First-principles data

CuSeO3·2H2O (P212121)
functional: r2SCAN shifted to the HSE06 gap
refractive index at long wavelengths: 1.71
electronic permittivity: 2.93
refractive index at 589 nm: 1.74
birefringence at long wavelengths: 0.018
birefringence at 589 nm: 0.024
Abbe number: 33
observed: refractive index 1.732 (chalcomenite, at 589 nm)

PuPtCa2O6 (C2/m)
functional: r2SCAN+U
energy above hull: 124 meV/atom
density: 7.24 g/cm³

Hg2Ge2AsP3 (C2), aluminum incorporated on the germanium sublattice (AlGe), at the allowed chemical potentials that minimize its formation energy
functional: r2SCAN with HSE06 band edges
formation energy with Fermi level at valence band top (charge 0): 0.81 eV
formation energy with Fermi level at valence band top (charge -1): 0.81 eV

Ba2MnZrS5 (Cmc21)
functional: r2SCAN+rVV10
electrons per atom (filled shells, Ba 5p): 6.0
band centre from the valence band top (filled shells, Ba 5p): -12.15 eV
electrons per atom (filled shells, Mn 3d): 5.3
band centre from the valence band top (filled shells, Mn 3d): -2.17 eV
electrons per atom (filled shells, Zr 4d): 2.6
electrons per atom (filled shells, S 3p): 5.1

CuCa5O6 (1 0 -1) surface (C2/m), top layer O, then Ca5CuO4
functional: r2SCAN meta-GGA
moment within spheres of topmost atoms (Cu): 0.58 μB

Ce2SrRb3O6 (C2/m)
functional: r2SCAN+U
site moments (Ce): 0.49 μB

Ta2O5 (C2)
functional: r2SCAN meta-GGA
electron density of states mass: 2.0 m_e
effective density of conduction states at 300 K: 7e+19 per cm³
distance to the next conduction band: 1.16 eV
hole mass: 1.1 m_e
hole density of states mass: 1.7 m_e
effective density of valence states at 300 K: 5.4e+19 per cm³

Hg2Cd2STe3 (P3m1)
functional: DFT (PBEsol)
volume: 31.9 Å³ per atom

NaIn3Cr2Cl9 (C2/m)
functional: r2SCAN+U+rVV10
nearest neighbours (Cr–Cl): 2.33 Å
nearest neighbours (Na–Cl): 2.62 Å
nearest neighbours (In–Cl): 3.27 Å

VCs2I5 (Fmm2)
functional: r2SCAN+U+rVV10
nearest neighbours (V–I): 2.58 Å
nearest neighbours (Cs–I): 3.90 Å

CoGeS (P21/c), holes
functional: HSE06 with spin–orbit coupling
Seebeck coefficient at 900 K (doping 1e+18 per cm³): 139 μV/K
Seebeck coefficient at 900 K (doping 1e+19 per cm³): 175 μV/K
Seebeck coefficient at 900 K (doping 1e+20 per cm³): 254 μV/K
Seebeck coefficient at 900 K (doping 1e+21 per cm³): 120 μV/K

Ag2PdF4 (I4/mmm)
functional: r2SCAN meta-GGA
isochoric specific heat at 298 K: 0.394 J/(g K)